First-principles data

1. TeZn (P4₂/mnm, #136): r²SCAN+rVV10 formation energy from the elements -0.47 eV/atom [lab value: TeZn (F-43m): formation enthalpy = -28.5 kcal/mol (298 K)]
2. C₁₈H₁₀Cl₂As₂O₄ (P2₁/c, #14): rVV10 formation energy from the elements -0.19 eV/atom
3. NiO₃Sr (R3̄m, #166): r²SCAN+U formation energy from the elements -1.81 eV/atom
4. As₂O₉V₃ (P4bm, #100): r²SCAN+U+rVV10 formation energy from the elements -2.05 eV/atom